## Ba7Al2Bi [Cmc21], (010) surface
r2SCAN meta-GGA results
remark: on (010), next to Al and Ba
dissociation barrier of adsorbed N2 (r2SCAN): 0.82 eV
N2 dissociated-state energy with the fragments next to each other (r2SCAN meta-GGA): -3.69 eV